C14H24Cl2N4O10 (P-1) was studied in r²SCAN+rVV10 shifted to the HSE06 gap, where its refractive index at long wavelengths equals 1.66, its electronic permittivity equals 2.76, its refractive index at 589 nm equals 1.69, its birefringence at long wavelengths equals 0.183, its birefringence at 589 nm equals 0.202 and its Abbe number equals 36.